Computed values

According to DFT (r2SCAN), monoclinic Ru$_{2}$IrO$_{5}$ in Pm, #6 (remark: the magnetic order is undecided) has a largest atomic moment of 0.71 μB, a magnetisation of 0.01 T and a size of the spin polarisation at Fermi level of 3 %.
According to DFT (r2SCAN), monoclinic CrAuAl$_{2}$ in Pm, #6 has a largest atomic moment of 3.38 μB, a magnetisation of 0.00 T, a size of the spin polarisation at Fermi level of 0.00 % and a lead of parallel spins over the best other order of -19 meV per magnetic atom.
According to DFT (r2SCAN), cubic BaMn$_{3}$Se$_{4}$ in P$\bar{4}$3m, #215 has a largest atomic moment of 4.33 μB, a magnetisation of 0.00 T and a lead of parallel spins over the best other order of -75 meV per magnetic atom.
According to DFT (r2SCAN), Ti4O3N in Pm-3m has a largest atomic moment of 0.71 μB, a magnetisation of 0.04 T and a size of the spin polarisation at Fermi level of 1 %.
At the r2SCAN+rVV10 level, rhombohedral TiZn$_{4}$ in R$\bar{3}$m, #166 shows a largest atomic moment of 0.61 μB, a magnetisation of 0.00 T, a size of the spin polarisation at Fermi level of 0.00 % and a lead of parallel spins over the best other order of -10 meV per magnetic atom.
According to DFT (r2SCAN), Mg2TiVWN5 in P63mc has a largest atomic moment of 0.91 μB, a magnetisation of 0.00 T, a size of the spin polarisation at Fermi level of 0.00 % and a lead of parallel spins over the best other order of -64 meV per magnetic atom.
At the r2SCAN+U level, triclinic CrTi$_{16}$V$_{7}$O$_{40}$ in P1, #1 (remark: the magnetic order is undecided) shows a largest atomic moment of 2.44 μB, a magnetisation of 0.09 T and a lead of parallel spins over the best other order of -7 meV per magnetic atom.
At the DFT (r2SCAN) level, Pd2Pt3 in R-3m (remark: the magnetic order is undecided) shows a largest atomic moment of 0.31 μB, a magnetisation of 0.21 T, a size of the spin polarisation at Fermi level of 31 % and a lead of parallel spins over the best other order of 2 meV per magnetic atom.